First-principles data

r²SCAN+rVV10 gives Br6 Nd4 S3 [C2/c] (absolute temperature 300 K) an ω at 50% κph accumulation of 54 1/cm and an ω at 90% κph accumulation of 229 1/cm. r²SCAN+U predicts that Ir1 Mn1 O6 Zn1 [P-31c] (absolute temperature 300 K) has an ω at 50% κph accumulation of 65 1/cm and an ω at 90% κph accumulation of 132 1/cm. DFT-r2SCAN gives NaHoP2O7 [P21/c] (at 300 K) an ω at 50% κph accumulation of 46 1/cm and an ω at 90% κph accumulation of 220 1/cm. DFT-r2SCAN predicts that Bi1 In3 Na4 S8 [R-3m] (absolute temperature 300 K) has an ω at 50% κph accumulation of 41 1/cm and an ω at 90% κph accumulation of 140 1/cm. DFT-r2SCAN gives Lu1 Na1 O4 Si1 [Pnma] (absolute temperature 600 K) an ω at 50% κph accumulation of 59 1/cm and an ω at 90% κph accumulation of 180 1/cm. DFT-r2SCAN predicts that Ag2 Mn1 S4 Sn1 [I-42m] (absolute temperature 300 K) has an ω at 50% κph accumulation of 37 1/cm and an ω at 90% κph accumulation of 138 1/cm. DFT-r2SCAN gives Cu2 S1 Se3 Sn1 Zn1 [Cm] (absolute temperature 300 K) an ω at 50% κph accumulation of 29 1/cm and an ω at 90% κph accumulation of 68 1/cm. r²SCAN+rVV10 predicts that manganese silicon telluride [P-31c] (absolute temperature 300 K) has an ω at 50% κph accumulation of 35 1/cm and an ω at 90% κph accumulation of 78 1/cm. r²SCAN+rVV10 predicts that Ca1 K2 Se4 Th1 [P2/m] (absolute temperature 600 K) has an ω at 50% κph accumulation of 51 1/cm and an ω at 90% κph accumulation of 111 1/cm. DFT-r2SCAN predicts that dicalcium aluminate [Fmmm] (absolute temperature 300 K) has an ω at 50% κph accumulation of 77 1/cm and an ω at 90% κph accumulation of 453 1/cm. r²SCAN+rVV10 gives Mn1 Na6 Se4 [P63mc] (absolute temperature 300 K) an ω at 50% κph accumulation of 32 1/cm and an ω at 90% κph accumulation of 84 1/cm. r²SCAN+U gives Ga2 Mo1 O6 Sc1 [C2/c] (absolute temperature 300 K) an ω at 50% κph accumulation of 68 1/cm and an ω at 90% κph accumulation of 164 1/cm. DFT-r2SCAN gives Gd1 O6 Rh1 Sr3 [R-3c] (absolute temperature 300 K) an ω at 50% κph accumulation of 66 1/cm and an ω at 90% κph accumulation of 165 1/cm. DFT-r2SCAN predicts that Bi1 La3 O3 [C2/m] (absolute temperature 600 K) has an ω at 50% κph accumulation of 38 1/cm and an ω at 90% κph accumulation of 131 1/cm. r²SCAN+U gives AgNiF3 [Cmcm] (at 300 K) an ω at 50% κph accumulation of 71 1/cm and an ω at 90% κph accumulation of 288 1/cm. r²SCAN+U gives ilmenite-type NiMnO3 (absolute temperature 600 K) an ω at 50% κph accumulation of 95 1/cm and an ω at 90% κph accumulation of 217 1/cm. r²SCAN+rVV10 gives S3 Se1 Sn4 [Pm] (absolute temperature 300 K) an ω at 50% κph accumulation of 38 1/cm and an ω at 90% κph accumulation of 98 1/cm. DFT-r2SCAN predicts that In1 La5 S8 [I-4] (absolute temperature 600 K) has an ω at 50% κph accumulation of 34 1/cm and an ω at 90% κph accumulation of 108 1/cm. r²SCAN+rVV10 predicts that La3Au3Bi4 [I-43d] (at 600 K) has an ω at 50% κph accumulation of 24 1/cm and an ω at 90% κph accumulation of 50 1/cm. DFT-r2SCAN predicts that barium yttrium oxide [Cmcm] (absolute temperature 600 K) has an ω at 50% κph accumulation of 66 1/cm and an ω at 90% κph accumulation of 188 1/cm. DFT-r2SCAN gives Al1 Ba2 Nd1 O5 [P21] (absolute temperature 300 K) an ω at 50% κph accumulation of 69 1/cm and an ω at 90% κph accumulation of 437 1/cm. DFT-r2SCAN predicts that Bi1 I1 Ni1 O6 [P-31c] (absolute temperature 600 K) has an ω at 50% κph accumulation of 57 1/cm and an ω at 90% κph accumulation of 306 1/cm. DFT-r2SCAN gives Al2 Ba3 N4 [C2/c] (absolute temperature 300 K) an ω at 50% κph accumulation of 66 1/cm and an ω at 90% κph accumulation of 387 1/cm. DFT-r2SCAN predicts that TiTa(PO4)3 [R3c] (at 300 K) has an ω at 50% κph accumulation of 79 1/cm. DFT-r2SCAN gives Sr3CuPtO6 [C2/c] (at 600 K) an ω at 50% κph accumulation of 63 1/cm and an ω at 90% κph accumulation of 168 1/cm. DFT-r2SCAN gives N8 O6 P6 Yb3 [P-3] (absolute temperature 600 K) an ω at 50% κph accumulation of 383 1/cm and an ω at 90% κph accumulation of 736 1/cm. r²SCAN+U predicts that Ba1 Fe1 O8 Se2 [P-1] (absolute temperature 600 K) has an ω at 50% κph accumulation of 50 1/cm and an ω at 90% κph accumulation of 186 1/cm. DFT-r2SCAN predicts that Ca3Cu2Zn2P4 [P-3m1] (at 300 K) has an ω at 50% κph accumulation of 72 1/cm and an ω at 90% κph accumulation of 133 1/cm. r²SCAN+rVV10 predicts that As4 Ca3 Sr2 [P21/c] (absolute temperature 600 K) has an ω at 50% κph accumulation of 41 1/cm and an ω at 90% κph accumulation of 118 1/cm. DFT-r2SCAN gives ZnV2Te2O10 [P-1] (at 300 K) an ω at 50% κph accumulation of 63 1/cm and an ω at 90% κph accumulation of 346 1/cm. DFT-r2SCAN gives Eu2H3Cl [P-3m1] (at 300 K) an ω at 50% κph accumulation of 60 1/cm and an ω at 90% κph accumulation of 113 1/cm. DFT-r2SCAN gives O6 Sb2 W1 [P21] (absolute temperature 600 K) an ω at 50% κph accumulation of 51 1/cm and an ω at 90% κph accumulation of 406 1/cm.